Simulation summary

Crystal & Space group & System & experiment & Theory & Result \\
\hline
Mg2C & No. 225 & - & - & AFQMC on cohesion (with the RPA's size correction) & cohesive energy by AFQMC 3.41 eV per atom; share of the cohesive energy that comes from correlation 40 % \\
WMoSe4 & No. 59 & isolated sheet, 5-layer slab & - & r²SCAN+D3(BJ)-ATM & cleavage energy 0.3 J/m² \\
RbSeO2F & No. 9 & - & - & r²SCAN & energy of formation -1.7 eV per atom \\
LiSr2Mg2N3 & No. 194 & - & - & the RPA on formation and cohesion (on PBEsol's orbitals) & cohesive energy by the RPA 3.40 eV per atom; formation energy by the RPA -0.70 eV per atom \\
NiAs-type MgPo & No. 194 & - & density 6.7 g/cm³ (NiAs type, calculated from lattice parameters) & r²SCAN+rVV10 & density 6.81 g/cm³; cohesive energy 2.85 eV/atom \\
In4P3As & No. 121 & with the lattice vectors of In4P3Sb & - & HSEsol & theoretical band gap 0.7 eV \\
CaMgGeO4 & Pnma & - & - & r²SCAN+rVV10 & volume 13 Å³ per atom \\
MgHgS2 & No. 115 & -1% strain applied along the [001] axis & - & PET-MAD-S 1.6+D3(BJ) (machine-learned potential) & energy relative to the unstrained cell 0.152 meV/atom; uniaxial stress, positive in tension -0.199 GPa \\